We ran r2SCAN on AgSnP14 (Pnma) and found that its atomisation energy per atom is 3.36 eV per atom, its N(EF) is 0.25 per eV per atom, its γ_band is 9.6 mJ/(mol K²), its crystallographic density Dx is 3.12 g/cc and its DFT+SOC formation energy is -0.018 eV per atom. When YCo3Ga2 (P6/mmm) is calculated with r2SCAN, the constant-volume heat capacity (Cv, 50 K) is 38.4 J/(mol K), the constant-volume heat capacity (Cv, 100 K) is 94.2 J/(mol K), the constant-volume heat capacity (Cv, 200 K) is 131.4 J/(mol K), the constant-volume heat capacity (Cv, 298 K) is 141.0 J/(mol K), the constant-volume heat capacity (Cv, 600 K) is 147.6 J/(mol K) and the constant-volume heat capacity (Cv, 1000 K) is 148.8 J/(mol K). When Ni7GeSi2 (I4/mmm) is calculated with r2SCAN, the convex hull distance ΔE_hull is 83 meV per atom, the atomisation energy per atom is 4.91 eV per atom, the N(EF) is 0.42 per eV per atom, the γ_band is 9.8 mJ/(mol K²) and the crystallographic density Dx is 7.68 g/cc. When CaIr2Ge2 (I4/mmm) is calculated with r2SCAN, the 50 K vibrational entropy is 16.0 J/(mol K), the 100 K vibrational entropy is 54.5 J/(mol K), the 200 K vibrational entropy is 120.5 J/(mol K), the 298 K vibrational entropy is 166.0 J/(mol K), the 600 K vibrational entropy is 250.5 J/(mol K) and the 1000 K vibrational entropy is 313.5 J/(mol K). We ran r²SCAN+U on MnTa2O6 (manganese tantalate) (P42/mnm) and found that its 50 K vibrational entropy is 13.5 J/(mol K), its 100 K vibrational entropy is 46.8 J/(mol K), its 200 K vibrational entropy is 118.8 J/(mol K), its 298 K vibrational entropy is 180.9 J/(mol K), its 600 K vibrational entropy is 315.9 J/(mol K) and its 1000 K vibrational entropy is 424.8 J/(mol K). When Ta6Co6Si (R-3m) is calculated with r²SCAN, harmonic, at constant volume, the constant-volume heat capacity at 298 K (r2SCAN, harmonic approximation) is 300 J/(mol K). When Ni5GeSi (P4/mmm) is calculated with r2SCAN, the convex hull distance ΔE_hull is 46 meV per atom, the atomisation energy per atom is 4.87 eV per atom, the N(EF) is 0.19 per eV per atom, the γ_band is 3.15 mJ/(mol K²) and the crystallographic density Dx is 8.15 g/cc. In the lab, ZrGeTe (P4/nmm) shows a density of 7.51 g/cm³ (tetragonal, directly measured, not X-ray). When ZrGeTe (P4/nmm) is calculated with r2SCAN, the convex hull distance ΔE_hull is 0.0 meV per atom, the atomisation energy per atom is 4.84 eV per atom, the N(EF) is 0.22 per eV per atom, the γ_band is 1.53 mJ/(mol K²), the crystallographic density Dx is 6.76 g/cc and the DFT+SOC formation energy is -0.891 eV per atom. When Ta2Nb4CN2 (C2) is calculated with PBEsol+DMFT, the electronic heat capacity coefficient is 7.200 mJ/(mol K²). When CaMgAu2 (R-3m) is calculated with r2SCAN, the convex hull distance ΔE_hull is 36 meV per atom, the atomisation energy per atom is 3.36 eV per atom, the N(EF) is 0.43 per eV per atom, the γ_band is 4.08 mJ/(mol K²), the crystallographic density Dx is 8.62 g/cc and the DFT+SOC formation energy is -0.702 eV per atom. When W3VSe3Te5 (P3m1) is calculated with PBEsol+DMFT, the electronic heat capacity coefficient is 22.48 mJ/(mol K²). When Sc3VRu4 (P4/mmm) is calculated with r2SCAN, the convex hull distance ΔE_hull is 9 meV per atom, the atomisation energy per atom is 5.79 eV per atom, the N(EF) is 0.40 per eV per atom, the γ_band is 7.60 mJ/(mol K²) and the crystallographic density Dx is 7.91 g/cc.